First-principles data

MgO (space group F-43m, No. 216)
functional: LDA
unit cell volume: 92.60 Å³
number of atoms in the cell: 8

CsAuF2 (space group I4/mcm, No. 140)
functional: r2SCAN
unit cell volume (16 atoms): 371.8 Å³

HfTe2 (space group P-3m1)
functional: PBE+D3(BJ)
unit cell volume (3 atoms): 85.62 Å³
volume per atom: 28.54 Å³

TaV4 (space group I4/m)
functional: HSE06
unit cell volume (Z = 2): 141.6 Å³

TaPtS2Se2 (space group C2/m)
functional: LDA
unit cell volume: 235.4 Å³
number of atoms in the cell: 12

NaMn4AsS3 (space group P4mm, No. 99)
functional: r2SCAN
unit cell volume (Z = 1): 194.8 Å³

LaAgSn2(P2S6)2 (space group P1)
functional: r2SCAN
unit cell volume: 462.6 Å³
number of formula units Z: 1
volume per atom: 23.13 Å³

GeBr4 (space group P21/c, No. 14)
functional: r2SCAN+D3(BJ)
unit cell volume: 684.5 Å³
number of atoms in the cell: 20

epsilon-Bi2O3
functional: r2SCAN
unit cell volume (20 atoms): 363.8 Å³
volume per atom: 18.19 Å³

AgLa2Y (space group P4/mmm, No. 123)
functional: r2SCAN
unit cell volume (Z = 1): 123.2 Å³

Ba2Ag2SeTeH2 (space group P4mm, No. 99)
functional: PET-MAD-S 1.6+D3(BJ) (machine-learned potential)
unit cell volume (8 atoms): 184.3 Å³

PdAlO2 (space group R-3m, No. 166)
functional: SevenNet-0 (machine-learned potential)
unit cell volume (hexagonal axes, 12 atoms): 129.5 Å³

Ge9Sn (space group I-4, No. 82)
functional: OFR2
unit cell volume: 469.3 Å³
number of formula units Z: 2

MgZnGe2O6 (space group R3, No. 146)
functional: PBEsol
unit cell volume (hexagonal axes): 296.0 Å³
number of formula units Z: 3

Cs2AuPO4 (space group C2/m, No. 12)
functional: r2SCAN
unit cell volume: 805.8 Å³
number of formula units Z: 4

BaPO3 (space group Fm-3m, No. 225)
functional: LDA
unit cell volume (Z = 8): 459.1 Å³
volume per atom: 11.48 Å³

La4Mg3Co (space group P4/mmm)
functional: r2SCAN
unit cell volume (Z = 1): 235.3 Å³
volume per atom: 29.41 Å³

KCl3 (space group R-3m, No. 166)
functional: r2SCAN
unit cell volume (hexagonal axes, Z = 3): 461.6 Å³
volume per atom: 38.47 Å³

Sr2P2S6 (space group P21/c, No. 14)
functional: r2SCAN
unit cell volume: 484.8 Å³
number of atoms in the cell: 20

Al2PN (space group R3m)
functional: PBE
unit cell volume (hexagonal axes): 183.4 Å³
number of formula units Z: 3

MgAgSb (space group P4/nmm)
functional: r2SCAN
unit cell volume: 403.0 Å³
number of atoms in the cell: 18

PrIr3B2 (space group P6/mmm)
functional: r2SCAN
unit cell volume: 82.74 Å³
number of atoms in the cell: 6

Sc3GaSe3S3 (space group R3, No. 146)
functional: MACE-MPA-0 (machine-learned potential)
unit cell volume (hexagonal axes, 30 atoms): 667.3 Å³

MnTe2O5 (space group P42/nbc)
functional: r2SCAN+U
unit cell volume: 1007 Å³
number of formula units Z: 8